First-principles data

2H-LiNbS2 (space group No. 194); PET-OMAD-S (machine-learned potential); S at 298.15 K 87.88 J/(mol K)
hexagonal B2Nb, at 6 GPa; GGA-PBEsol; S at 298.15 K 37.56 J/(mol K) [experimental value: B2Nb (P6/mmm) at ambient pressure: standard entropy 37.7 J/(mol K) (298 K)]
Rb2HgO2 (space group I4/mmm); PET-OMAD-S (machine-learned potential); S at 298.15 K 200.20 J/(mol K)
CuAu-type IrNb; GGA-PBEsol; S at 298.15 K 72.24 J/(mol K)
SrGaSnH (space group P3m1); GGA-PBEsol; S at 298.15 K 126.88 J/(mol K)
AlInN3Sc (space group No. 156); PET-OMAD-S (machine-learned potential); S at 298.15 K 104.16 J/(mol K)
TiHfCN (space group P4/mmm); GGA-PBEsol; S at 298.15 K 68.68 J/(mol K)
As2B3Sb (space group No. 119); GGA-PBEsol; S at 298.15 K 105.78 J/(mol K)
Bi2CaMg2 (space group No. 164); GGA-PBEsol; S at 298.15 K 201.15 J/(mol K)
InNaO2 (space group No. 166); GGA-PBEsol; S at 298.15 K 88.12 J/(mol K)
NaTiS2 (space group R-3m); PET-OMAD-S (machine-learned potential); S at 298.15 K 111.56 J/(mol K)
STi (space group No. 187); PET-OMAD-S (machine-learned potential); S at 298.15 K 39.58 J/(mol K) [experimental value: STi (P63/mmc): standard entropy 13.5 cal/(mol K) (298 K)]
LuScP2O8 (space group I-4m2); GGA-PBEsol; S at 298.15 K 185.0 J/(mol K); long-wavelength index of refraction (isotropic average) 1.905; birefringence (ne − no) 0.128
L11 NiCu (space group R-3m); GGA-PBEsol; S at 298.15 K 57.58 J/(mol K)
C2MoV (space group No. 164); GGA-PBEsol; S at 298.15 K 64.88 J/(mol K)
AlNaSi (space group No. 129); GGA-PBEsol; S at 298.15 K 84.48 J/(mol K)
Hf3N4Zr (space group No. 123); PET-OMAD-S (machine-learned potential); S at 298.15 K 172.88 J/(mol K)
CsLaS2 (space group R-3m); GGA-PBEsol; S at 298.15 K 158.68 J/(mol K)
BaClI (space group No. 129); PET-OMAD-S (machine-learned potential); S at 298.15 K 144.69 J/(mol K)
Au2Lu (space group No. 139); PET-OMAD-S (machine-learned potential); S at 298.15 K 146.70 J/(mol K)
AlBaHSi (space group No. 156); PET-OMAD-S (machine-learned potential); S at 298.15 K 98.12 J/(mol K)
AlB2-type B2Zr; PET-OMAD-S (machine-learned potential); S at 298.15 K 38.52 J/(mol K) [experimental value: standard entropy 35.9 J/(mol K) (298 K)]
Li3As (space group P63/mmc); GGA-PBEsol; S at 298.15 K 95.52 J/(mol K)
KNbO2 (space group No. 194); PET-OMAD-S (machine-learned potential); S at 298.15 K 78.32 J/(mol K)
AlB2-type TiB2 (space group P6/mmm), at 5 GPa; PET-OMAD-S (machine-learned potential); S at 298.15 K 26.799 J/(mol K) [experimental value: TiB2 (P6/mmm) at ambient pressure: standard entropy 28 J/(mol K) (298 K)]
AlN4ScY2 (space group No. 166); GGA-PBEsol; S at 298.15 K 143.68 J/(mol K)
D022 NbPd3 (space group No. 139); GGA-PBEsol; S at 298.15 K 135.92 J/(mol K)
Be (space group No. 194); GGA-PBEsol; S at 298.15 K 8.760 J/(mol K) [experimental value: standard entropy 10 J/(mol K) (hexagonal)]
CuAu-ordered AsGa2P; GGA-PBEsol; S at 298.15 K 118.88 J/(mol K)
AlAs2B (space group No. 115); GGA-PBEsol; S at 298.15 K 90.60 J/(mol K)
NiAs-type PbPt; GGA-PBEsol; S at 298.15 K 96.38 J/(mol K)
w-BN (space group No. 186); GGA-PBEsol; S at 298.15 K 6.814 J/(mol K) [experimental value: BN (phase not stated): standard entropy 14.81 J/(mol K) (298.15 K)]